DFT results

Ca3 Ga1 Zn1 (Cmcm, no. 63)
functional: r²SCAN
C_abs/V of a small sphere in water (400–700 nm): 35 μm²/μm³
C_abs/V of a small sphere in water (700–1350 nm): 5.7 μm²/μm³

Ca1 Ir3 Si2 (Imma, no. 74)
functional: r²SCAN
C_abs/V of a small sphere in water (400–700 nm): 19 μm²/μm³
C_abs/V of a small sphere in water (700–1350 nm): 5.2 μm²/μm³

Mo4 Ta3 Ti1 (P4/mmm, no. 123)
functional: r²SCAN
C_abs/V of a small sphere in water (400–700 nm): 14 μm²/μm³
C_abs/V of a small sphere in water (700–1350 nm): 4.1 μm²/μm³

Sr2Pt3AuSi4 (P-4m2)
functional: r²SCAN
C_abs/V of a small sphere in water (400–700 nm): 29 μm²/μm³
C_abs/V of a small sphere in water (700–1350 nm): 5.0 μm²/μm³

rock-salt protactinium nitride
functional: r²SCAN
C_abs/V of a small sphere in water (400–700 nm): 24 μm²/μm³
C_abs/V of a small sphere in water (700–1350 nm): 7.8 μm²/μm³

Ca2 Rh9 Y1 (R-3m, no. 166)
functional: r²SCAN
C_abs/V of a small sphere in water (400–700 nm): 13 μm²/μm³
C_abs/V of a small sphere in water (700–1350 nm): 3.4 μm²/μm³

YPbSn (Cmcm)
functional: r²SCAN
C_abs/V of a small sphere in water (400–700 nm): 17 μm²/μm³
C_abs/V of a small sphere in water (700–1350 nm): 4.7 μm²/μm³

Nb1 Sc1 Si2 (P2/c, no. 13)
functional: r²SCAN
C_abs/V of a small sphere in water (400–700 nm): 14 μm²/μm³
C_abs/V of a small sphere in water (700–1350 nm): 5.7 μm²/μm³

B2 In1 Ir5 Mg2 (P4/mbm, no. 127)
functional: r²SCAN
C_abs/V of a small sphere in water (400–700 nm): 16 μm²/μm³
C_abs/V of a small sphere in water (700–1350 nm): 8.1 μm²/μm³

Bi2 Sr1 Zn1 (I4/mmm, no. 139)
functional: r2SCAN+rVV10
C_abs/V of a small sphere in water (400–700 nm): 9.5 μm²/μm³
C_abs/V of a small sphere in water (700–1350 nm): 9.2 μm²/μm³

In6 Mg7 (R-3m, no. 166)
functional: r²SCAN
C_abs/V of a small sphere in water (400–700 nm): 5.2 μm²/μm³
C_abs/V of a small sphere in water (700–1350 nm): 1.1 μm²/μm³

Ag1 Mg1 Zr4 (P4/mmm, no. 123)
functional: r²SCAN
C_abs/V of a small sphere in water (400–700 nm): 13 μm²/μm³
C_abs/V of a small sphere in water (700–1350 nm): 4.3 μm²/μm³

Fe4 Hf1 Mo1 (F-43m, no. 216)
functional: r²SCAN
C_abs/V of a small sphere in water (400–700 nm): 11 μm²/μm³
C_abs/V of a small sphere in water (700–1350 nm): 3.2 μm²/μm³

Hf1 Ir1 Ni1 Zn1 (I-4m2, no. 119)
functional: r²SCAN
C_abs/V of a small sphere in water (400–700 nm): 15 μm²/μm³
C_abs/V of a small sphere in water (700–1350 nm): 4.3 μm²/μm³

Cu1 Pt1 Rh1 Sn1 (F-43m, no. 216)
functional: r²SCAN
C_abs/V of a small sphere in water (400–700 nm): 21 μm²/μm³
C_abs/V of a small sphere in water (700–1350 nm): 6.9 μm²/μm³

Cu2 Pt3 (P-3m1, no. 164)
functional: r²SCAN
C_abs/V of a small sphere in water (400–700 nm): 17 μm²/μm³
C_abs/V of a small sphere in water (700–1350 nm): 3.0 μm²/μm³